Within PBEsol, tetragonal Ge2PbPt3Ti3 in I-4m2 is found to have a lowest optical phonon at the zone centre (negative if imaginary) of 66.79 cm⁻¹.
Within r2SCAN, the 119Sn Mössbauer spectrum of Sr2Mg3ZnSn4 in P-4m2 is found to have a mean isomer shift against CaSnO3 or SnO2 of 2.02 mm/s.
monoclinic AlFeNa2O12Si4 in C2 was studied in r²SCAN+U, where its mean spins with what they induce (Fe) equals 5 μB.
rhombohedral I6Li2Te in R-3 was studied in rVV10, where its volume equals 34.9 Å³ per atom.
Within r2SCAN, a random alloy of NiPt0.75Fe0.25 in P4/mmm is found to have a volume of 12.7 Å³ per atom.
Within r²SCAN+rVV10, rhombohedral Cl4CsH18N6O8Ru in R-3 is found to have a nearest neighbours (N–H) of 1.02 Å, a nearest neighbours (O–Cl) of 1.45 Å, a nearest neighbours (Ru–N) of 2.11 Å, a nearest neighbours (H–Cl) of 2.35 Å and a nearest neighbours (Cs–O) of 3.06 Å.
Within r2SCAN, triclinic Bi25O38 in P1 is found to have a volume of 17.4 Å³ per atom.
monoclinic C20H15BrO3S in P2_1 was studied in HSE06, where its calculated least direct gap equals 3.85 eV and its calculated band gap with spin-orbit coupling equals 3.85 eV.
The (10-11) surface of Ho5Sb3 in P63/mcm (ending in Sb over Ho and, on the other side, ending in 2 Ho over Sb) was studied in r²SCAN+rVV10, where its mean surface energy equals 1.28 J/m² and its mean tensile surface stress averaged over directions equals 1.3 N/m.
monoclinic O6RuY2 in P2_1/c (600 K) was studied in r2SCAN, where its median free path (heat carriers) equals 13 nm, its median speed (heat carriers) equals 2.7 km/s and its median lifetime (heat carriers) equals 4.3 ps.
Within r²SCAN and r²SCAN+rVV10, triclinic Ag2BaSSe3Si in P1 is found to have a largest Pockels coefficient of 4.17 pm/V, a largest n3r of 67.2 pm/V and a largest n3r over the permittivity along the field of 5.51 pm/V.
cubic Co2InSc in Fm-3m was studied in PBEsol+SOC, where its density of states within about 0.2 eV of the Fermi level equals 0.455 states/eV per atom.
tetragonal NiRu2 in I4/mmm was studied in PBEsol+DMFT, where its largest lasting moment of a d shell in the paramagnet equals 0.158 μB, its largest instantaneous moment of a d shell equals 1.587 μB and its mass enhancement of the quasiparticles equals 1.417.
orthorhombic Cl2CrF in Immm was studied in r²SCAN+U+rVV10, where its barrier to sliding equals 4.53 meV/Å².
hexagonal LaPtSi in P-6m2 was studied in r2SCAN, where its states at the Fermi level equals 0.65 per eV per atom.
Within rVV10, triclinic C5H6N2O4 in P-1 (at a pressure of 1.5 GPa) (remark: doubtful) is found to have a mean electron effective mass of 2.77 electron masses.